Formula; Symmetry; System; Method; Remark; Result
Mg6MnPt5; Immm; -; DFT (r2SCAN); -; "ΔE_hull 33 meV/atom; E_coh 4.27 eV atom⁻¹; DOS at E_F 0.24 per eV per atom; unrenormalized Sommerfeld coefficient γ_0 6.7 mJ/(mol K²); ρ 10.3 g/cc; E_form (SOC) -0.747 eV atom⁻¹"
Pd2Ag3; P2_1/m, No. 11; -; DFT (r2SCAN); -; "ΔE_hull 72 meV/atom; E_coh 3.37 eV atom⁻¹; DOS at E_F 0.40 per eV per atom; unrenormalized Sommerfeld coefficient γ_0 4.65 mJ/(mol K²); ρ 10.76 g/cc"
Sr2Pt4AuSi3; P-4m2, No. 115; -; DFT (r2SCAN); -; "ΔE_hull 94 meV/atom; E_coh 5.23 eV atom⁻¹; DOS at E_F 0.45 per eV per atom; unrenormalized Sommerfeld coefficient γ_0 10.6 mJ/(mol K²); ρ 10.71 g/cc; E_form (SOC) -0.830 eV atom⁻¹"
LiFeGe2O6; C2/c, No. 15; -; r²SCAN+U; -; "50 K vibrational entropy 8 J/(mol K); 100 K vibrational entropy 36 J/(mol K); 200 K vibrational entropy 107 J/(mol K); 298 K vibrational entropy 172 J/(mol K); 600 K vibrational entropy 317 J/(mol K); 1000 K vibrational entropy 437 J/(mol K)"
PtCuS2; Pmna, No. 53; -; PBEsol+DMFT; doubtful: differences from other cells or methods may come from unequal k-meshes, smearings or other settings; γ_el 3.344 mJ/(mol K²)
LaCo3Pd2; Cmmm, No. 65; -3% uniaxial strain along [010], other dimensions held; PBEsol+DMFT; -; γ_el 129.42 mJ/(mol K²)
Sr3Ag2Au9; Immm, No. 71; -; DFT (r2SCAN); -; "ΔE_hull 11 meV/atom; E_coh 3.53 eV atom⁻¹; DOS at E_F 0.25 per eV per atom; unrenormalized Sommerfeld coefficient γ_0 8.3 mJ/(mol K²); ρ 11.94 g/cc; E_form (SOC) -0.533 eV atom⁻¹"
dibarium silicide (Ba2Si); Pnma, No. 62; -; DFT (r2SCAN); -; "50 K vibrational entropy 31.2 J/(mol K); 100 K vibrational entropy 67.2 J/(mol K); 200 K vibrational entropy 113.4 J/(mol K); 298 K vibrational entropy 142.2 J/(mol K); 600 K vibrational entropy 193.8 J/(mol K); 1000 K vibrational entropy 231.6 J/(mol K)"
Ca3LaIn4; R-3m, No. 166; -; DFT (r2SCAN); -; "ΔE_hull 7 meV/atom; E_coh 3.07 eV atom⁻¹; DOS at E_F 0.54 per eV per atom; unrenormalized Sommerfeld coefficient γ_0 10.08 mJ/(mol K²); ρ 5.13 g/cc"
Pt2CuZn4; P21/c; -; DFT (r2SCAN); -; "ΔE_hull 104 meV/atom; E_coh 3.37 eV atom⁻¹; DOS at E_F 0.25 per eV per atom; unrenormalized Sommerfeld coefficient γ_0 4.20 mJ/(mol K²); ρ 11.12 g/cc; E_form (SOC) -0.327 eV atom⁻¹"
a-(HfO2)0.65(TiO2)0.35; -; -; r²SCAN+rVV10; a learned potential made the glass; "vibrational contribution to the entropy at 300 K 2.29 k_B per atom; zero-point vibrational energy (ZPVE) 70.5 meV/atom"
Ba2RhZnN; P2_1/m, No. 11; -; r²SCAN+rVV10; -; "ΔE_hull 92 meV/atom; E_coh 3.82 eV atom⁻¹; DOS at E_F 0.21 per eV per atom; unrenormalized Sommerfeld coefficient γ_0 2.45 mJ/(mol K²); ρ 5.89 g/cc"